DFT results

orthorhombic Rb2K3LiO2Te in Pmm2, #25 by PBEsol => cell volume V 267.3 Å³, number of atoms in the cell 9, volume per atom 29.70 Å³